Within DFT (r2SCAN), Pd₄LaSr (space group F-43m, cubic) is found to have a K_0 of 102 GPa.